DFT-PBEsol predicts that VPd2 in C2/m, No. 12 (remark: doubtful: it relaxed to a cell whose proportions differ from the given one's by over 8%) has a conventional cell volume (6 atoms) of 83.09 Å³ and a volume per atom of 13.85 Å³.

BLYP predicts that InAlNAs in Pmm2, No. 25 has a conventional cell volume (Z = 1) of 80.62 Å³.

DFT (r2SCAN) predicts that half-Heusler ZrNiSn in F-43m has a conventional cell volume of 228.6 Å³ and a number of formula units Z of 4.

hybrid DFT (HSE06) predicts that ZrGeO4 in I41/a has a conventional cell volume of 249.4 Å³ and a number of atoms in the cell of 24.

r2SCAN+rVV10 predicts that C16H11OCl in P1 has a conventional cell volume (Z = 1) of 284.8 Å³.

PET-MAD-S 1.6 (machine-learned potential) gives Mg3Sc in P63/mmc a conventional cell volume of 206.1 Å³ and a number of atoms in the cell of 8.

DFT (r2SCAN) gives CaAgPO4 in Cmcm a conventional cell volume of 359.8 Å³ and a number of atoms in the cell of 28.

PET-MAD-S 1.6 (machine-learned potential) predicts that InGa2Sc3N6 in Amm2, No. 38 has a conventional cell volume (24 atoms) of 306.6 Å³ and a volume per atom of 12.78 Å³.

PET-OMAD-S (machine-learned potential) predicts that Mg2Cd2ZnHgTe6 in P1, No. 1 has a conventional cell volume (Z = 2) of 789.3 Å³.

DFT (r2SCAN) gives NaSrN in P4_2/mmc, No. 131 a conventional cell volume of 128.1 Å³, a number of atoms in the cell of 6 and a volume per atom of 21.35 Å³.

DFT-PBEsol predicts that LiRhPtBi in F-43m, No. 216 has a conventional cell volume (Z = 4) of 261.5 Å³.

DFT-PBE gives YRe2Fe10 in Immm, No. 71 a conventional cell volume (Z = 2) of 341.1 Å³.

DFT-PBEsol predicts that wurtzite AlAs in P63mc has a conventional cell volume (4 atoms) of 91.58 Å³.

DFT-PBE gives FeNiP in P-62m, No. 189 a conventional cell volume (9 atoms) of 99.09 Å³.

r2SCAN+rVV10 gives Mn(OH)3·H2O in Pc, No. 7 a conventional cell volume (Z = 2) of 140.0 Å³.

BEEF-vdW gives AlB2N3 in Imm2 a conventional cell volume of 88.49 Å³ and a number of atoms in the cell of 12.

DFT (r2SCAN) predicts that SrCu2GeS4 in I-42m, No. 121 has a conventional cell volume (Z = 2) of 325.9 Å³ and a volume per atom of 20.37 Å³.

PET-MAD-S 1.6 (machine-learned potential) gives GaVO4 in Cmcm a conventional cell volume of 275.7 Å³ and a number of formula units Z of 4.

DFT (r2SCAN) gives MoAl3B8 in Cmmm, No. 65 a conventional cell volume (Z = 2) of 204.0 Å³ and a volume per atom of 8.500 Å³.

PET-OMAD-S (machine-learned potential) predicts that cubic Laves phase Pt2La has a conventional cell volume of 470.4 Å³, a number of atoms in the cell of 24 and a volume per atom of 19.60 Å³.

SevenNet-l3i5 (machine-learned potential) predicts that Li4ZrTiO6 in C2 has a conventional cell volume of 232.4 Å³ and a number of formula units Z of 2.

DFT (r2SCAN) gives LiLa(SO4)2 in P-3m1, No. 164 a conventional cell volume (Z = 1) of 154.2 Å³.

DFT-PBE gives AgBiAsI in P3m1, No. 156 a conventional cell volume (Z = 1) of 119.0 Å³.

r2SCAN+rVV10 gives CaPtZn in Pnma, No. 62 a conventional cell volume (Z = 4) of 232.3 Å³.